Calculated properties

We ran r2SCAN+D4 on joséite-B (Bi₄Te₂S) and found that its net magnetic moment is 0.00 μB per formula unit.

We ran AM05 on Heusler Co₂TiAl and found that its net magnetic moment is 0.9 μB per formula unit.

We ran r²SCAN on In₉B (indium boride) [P6₃/mmc] and found that its net magnetic moment is 0.00 μB per formula unit.

When intermetallic FeNi [Pmma] is calculated with r²SCAN, the net magnetic moment is 3.51 μB per formula unit.

We ran r2SCAN+rVV10 on sodalite-type aluminum orthophosphate [P4̄3n] and found that its net magnetic moment is 0.00 μB per formula unit.

We ran r²SCAN on Tl₂Cu₂S₃ (thallium copper sulfide) [Pnma] and found that its net magnetic moment is 0.00 μB per formula unit.

When C₂₀H₂₀CuN₁₀O₈ [P1̄] is calculated with r2SCAN+rVV10, the net magnetic moment is 1.00 μB per formula unit.

We ran r²SCAN on OsSi₇O₁₆ [P1] and found that its net magnetic moment is 0.00 μB per formula unit.

When SbVSe₄ [P3m1] is calculated with revPBE (remark: another spin order may be lower), the net magnetic moment is 1.10 μB per formula unit.

We ran r2SCAN+rVV10 on Y₄Ga₂Te₃ (yttrium gallium telluride) [P3̄m1] and found that its net magnetic moment is 0.00 μB per formula unit.

We ran LDA on intermetallic MnCoIn [I4mm] (remark: another spin order may be lower) and found that its net magnetic moment is 4.29 μB per formula unit.

When intermetallic CaY₂Pt [Cmcm] is calculated with r²SCAN, the net magnetic moment is 1.11 μB per formula unit.

We ran TPSS on intermetallic TiNbCo₄ [F4̄3m] and found that its net magnetic moment is 0.91 μB per formula unit.

When intermetallic CoAl₆ [Cmcm] is calculated with PBEsol, the net magnetic moment is 0.00 μB per formula unit.

When WOF₃ [P4₂/mnm] is calculated with r2SCAN+rVV10, the net magnetic moment is 0.00 μB per formula unit.

When HgCoF₅ (mercury cobalt fluoride) [P2₁/c] is calculated with r²SCAN, the net magnetic moment is 0.00 μB per formula unit.

We ran PBEsol on Co5Cu3 [Pmm2] (remark: another spin order may be lower) and found that its net magnetic moment is 7.99 μB per formula unit.

We ran r2SCAN+U+rVV10 on RbCo₂CrCl₈ (rubidium cobalt chromium chloride) [R3̄] and found that its net magnetic moment is 3.0 μB per formula unit.

We ran r²SCAN on ScAlCO [P6₃mc] and found that its net magnetic moment is 0.00 μB per formula unit.

We ran rSCAN on TiNiFe₂Ir₂Al₂ [P4̄m2] (remark: not the ground state) and found that its net magnetic moment is 5.28 μB per formula unit.

When Rb₂GeTeO₆ [R3] is calculated with r²SCAN, the net magnetic moment is 0.00 μB per formula unit.

We ran HSE06 on Cs₄IrS₃O [P1] (remark: not the ground state) and found that its net magnetic moment is 3.00 μB per formula unit.

When TlInMo2O8 [P-3m1] is calculated with r²SCAN, the net magnetic moment is 0.00 μB per formula unit.

We ran r²SCAN on LaPo (lanthanum polonide) [Fm3̄m] and found that its net magnetic moment is 0.00 μB per formula unit.